## Ru₃CrSi₄ (space group P2₁, no. 4)
DFT (r2SCAN) results
cell volume V: 206.1 Å³
number of formula units Z: 2

## Al₃Ga₂YN₆ (space group P3m1, no. 156)
DFT-PBE results
unit cell volume: 145.9 Å³
number of formula units Z: 1
volume per atom: 12.16 Å³

## Ba2EuCaMg2 (space group I4/mmm)
hybrid DFT (HSE06) results
remark: not the ground state
unit cell volume (Z = 4): 1059 Å³
volume per atom: 44.14 Å³

## Ta₂FeN₃ (space group P6₃/mmc, no. 194)
DFT (r2SCAN) results
unit cell volume (Z = 2): 123.5 Å³